First-principles data

compound	space group	theory	net magnetic moment [μB/atom]
Pt8Si	Cmmm	DFT (r2SCAN)	0.00
Li4BN2I	I41/amd	DFT (r2SCAN)	0.00
hexagonal Pb3Zr5Te	P63/mcm	DFT (r2SCAN)	0.00
orthorhombic Co2Na5H13	Amm2	DFT (PBE)	0.00